Computed values

## orthorhombic Al2Sn2Se3S (Fmm2), -4.5% uniaxial strain along [010]
DFT-HSE06 results
density of states within about 0.2 eV of the Fermi level: 0.208 states/eV per atom
energy relative to the unstrained cell: 4.946 meV/atom
uniaxial stress, positive in tension: -1.622 GPa

## tetragonal HfZrRh (P4/mmm)
DFT-r2SCAN results
reflectance (450 nm): 52 %
reflectance (550 nm): 60 %
reflectance (633 nm): 55 %
reflectance (650 nm): 55 %

## hexagonal SrNiPt (P-6m2)
DFT-r2SCAN results
computed band gap: 0.00 eV

## monoclinic SrGa2Ge2O8 (P2_1/c), cobalt dopant on a gallium site, site 4e at 0.43 0.08 0.73, in the growth that favours it most
r²SCAN with HSE06 band edges results
remark: further charges may be stable
formation energy with Fermi level at valence band top (charge +2): -0.60 eV
formation energy with Fermi level at valence band top (charge +1): -0.89 eV
formation energy with Fermi level at valence band top (charge 0): 0.74 eV
formation energy with Fermi level at valence band top (charge -1): 4.23 eV

## K3LuBi2O8 (P-3m1)
DFT-r2SCAN results
volume: 17.8 Å³/atom

## trigonal silver aluminium diselenide (P3m1), +1.5% uniaxial strain along [1-100], other dimensions held
CHGNet 0.3.0 (machine-learned potential) results
remark: doubtful: this method may have relaxed the cell to another structure than the given one
lowest optical phonon at the zone centre (negative if imaginary): 27.76 cm⁻¹

## Sr4LaO(BO3)3 (Cm)
DFT-r2SCAN results
distance to the next valence band: 0.07 eV

## CsCl-type ruthenium monosilicide (110), slab: large
BEEF-vdW, on RPBE's structures results
adsorption energy of H by BEEF-vdW: -0.02 eV

## Pd20Te7 (01-12)/HgCdO2 (11-1) junction
r²SCAN+rVV10 results
remark: this method failed a lab check: work of separation
work of separation: 0.98 J/m²

## Sr2Tc2Si2C (C2/m)
DFT-r2SCAN results
volume: 20.4 Å³/atom

## monoclinic Sc4Se5S (C2/m)
r²SCAN + spin-orbit coupling results
remark: The undoped crystal's own electrons and holes change the coefficient by 10 μV/K or more up to 10²⁰ per cm³ at 300 K, up to 10²⁰ at 600 K and up to 10²¹ at 900 K, and the second set's often at heavier doping and lower temperature too. Those values, of which some even have their sign reversed, hang on the overlap, and on giving electrons and holes the same relaxation time. r2SCAN can close a real gap. HSE06 gives these bands a gap of 0.40 eV
undoped conductivity over relaxation time (best conducting, 300 K): 5.4 ×10¹⁸ per Ω m s
undoped conductivity over relaxation time (best conducting, 600 K): 9.6 ×10¹⁸ per Ω m s
undoped conductivity over relaxation time (best conducting, 900 K): 15 ×10¹⁸ per Ω m s
undoped conductivity over relaxation time (second, 300 K): 5.2 ×10¹⁸ per Ω m s
undoped conductivity over relaxation time (second, 600 K): 9.1 ×10¹⁸ per Ω m s
undoped conductivity over relaxation time (second, 900 K): 13 ×10¹⁸ per Ω m s

## MgAg (100)/CaS (100) junction
r²SCAN+rVV10 results
remark: this method failed a lab check: work of separation
work of separation: 0.736 J/m²